Simulation summary

- tetragonal HfV2GeO8 (space group P-4m2): DFT (PBEsol) unit cell volume 116.8 Å³, number of formula units Z 1
- SrLi2Pd (space group Cmcm): DFT (PBEsol) volume of the unit cell (Z = 4) 364.0 Å³
- orthorhombic SrCa2Pd (space group Cmcm): DFT (r2SCAN) unit-cell volume 544.3 Å³, number of formula units Z 4
- Hf8C5 (space group R-3m): DFT (r2SCAN) unit cell volume (hexagonal axes, 39 atoms) 594.4 Å³, volume per atom 15.24 Å³
- monoclinic Pt3IrSi4 (space group Pm): DFT (PBE) volume of the unit cell 120.7 Å³, number of formula units Z 1
- trigonal Bi4GeTe7 (space group P-3m1): HSE06+D3 unit cell volume (12 atoms) 373.9 Å³, volume per atom 31.16 Å³
- orthorhombic Ca2MgSe3 (space group Immm): DFT (r2SCAN) cell volume V 291.5 Å³, number of atoms in the cell 12
- monoclinic InSn3As (space group Cc): r2SCAN+rVV10 cell volume V 646.0 Å³, number of atoms in the cell 20, volume per atom 32.30 Å³